Calculated properties

DFT (r2SCAN) predicts that hexagonal Zn4Ti3 in P63/m has a unit cell volume (14 atoms) of 215.5 Å³ and a volume per atom of 15.39 Å³.